{"formula": "ordered Hf0.5Zr2.5N2", "sg": "C2/m", "xc": "DFT-r2SCAN", "unit cell volume (20 atoms) [Å³]": 289.4, "volume per atom [Å³]": 14.47}
{"formula": "Al2EuCeO6", "sg": "P4/mmm", "xc": "DFT-PBE", "cell volume V (10 atoms) [Å³]": 107.1, "volume per atom [Å³]": 10.71}
{"formula": "MnSrK2Cl6", "sg": "P21/c", "xc": "r2SCAN+U+rVV10", "volume of the unit cell (Z = 2) [Å³]": 549.6}
{"formula": "Hg4MgSTe4", "sg": "I-4m2", "xc": "vdW-DF-C09", "conventional cell volume [Å³]": 652.3, "number of formula units Z": 2}
{"formula": "In2Pd2Sr", "sg": "I4/mmm", "xc": "DFT-r2SCAN", "unit cell volume [Å³]": 240.9, "number of formula units Z": 2}
{"formula": "villiaumite (sodium fluoride)", "xc": "DFT-PBEsol", "unit-cell volume (Z = 4) [Å³]": 100.3}
{"formula": "CuLi4AsBrCl", "sg": "Imm2", "xc": "PET-OMat-S (machine-learned potential)", "unit cell volume [Å³]": 360.8, "number of formula units Z": 2}
{"formula": "Mo8Nb2Ta", "sg": "C2/m", "xc": "DFT-r2SCAN", "conventional cell volume [Å³]": 356.4, "number of atoms in the cell": 22}
{"formula": "wolframite-type magnesium tungstate", "xc": "DFT-r2SCAN", "unit cell volume (Z = 2) [Å³]": 131.2}
{"formula": "Al3BS2", "sg": "P63/mmc", "xc": "DFT-HSE06", "conventional cell volume [Å³]": 235.4, "number of atoms in the cell": 12}
{"formula": "thorium diselenide", "sg": "P4/nmm", "xc": "DFT-r2SCAN", "unit-cell volume (Z = 2) [Å³]": 158.3}
{"formula": "cubic perovskite CsCaF3", "sg": "Pm-3m", "xc": "MACE-MPA-0+D3(BJ) (machine-learned potential)", "conventional cell volume (Z = 1) [Å³]": 94.79}
{"formula": "Cr2Zr", "sg": "I41/amd", "xc": "DFT-r2SCAN", "cell volume V (12 atoms) [Å³]": 200.3}
{"formula": "ZnMgGe2As4", "sg": "I-4", "xc": "DFT-PBEsol", "unit cell volume [Å³]": 375.9, "number of formula units Z": 2}
{"formula": "Mn2Ta5", "sg": "C2/m", "xc": "MACE-MPA-0 (machine-learned potential)", "cell volume V (14 atoms) [Å³]": 223.3}
{"formula": "AuHf30SbC15TeBr28", "sg": "Cm", "xc": "DFT-r2SCAN", "volume of the conventional unit cell [Å³]": 3575, "number of formula units Z": 2}
{"formula": "calcium fluoride", "sg": "Pnnm", "xc": "PET-OMAD-S (machine-learned potential)", "volume of the conventional unit cell [Å³]": 93.93, "number of formula units Z": 2, "volume per atom [Å³]": 15.66}
{"formula": "Cu7V6O19", "sg": "P-1", "xc": "r2SCAN+U", "cell volume [Å³]": 342.7, "number of atoms in the cell": 32}
{"formula": "ZrGeSiO6", "sg": "P2", "xc": "DFT-PBEsol", "volume of the conventional unit cell [Å³]": 164.4, "number of formula units Z": 1}
{"formula": "melilite-type MgBa2Ge2O7", "xc": "DFT-r2SCAN", "unit cell volume (24 atoms) [Å³]": 392.2}
{"formula": "GaGeAsSe", "sg": "P3m1", "xc": "r2SCAN+rVV10", "volume of the unit cell (4 atoms) [Å³]": 97.76}
{"formula": "W2ZnLa2Sr2O12", "sg": "R-3m", "xc": "DFT-r2SCAN", "cell volume V (hexagonal axes, Z = 3) [Å³]": 726.9}
{"formula": "Cd4Mg2S3Se3", "sg": "P-3m1", "xc": "MACE-MPA-0 (machine-learned potential)", "unit cell volume [Å³]": 254.8, "number of atoms in the cell": 12, "volume per atom [Å³]": 21.24}
{"formula": "Na3HF2", "sg": "C2/m", "xc": "DFT-PBE", "conventional cell volume [Å³]": 318.2, "number of formula units Z": 4}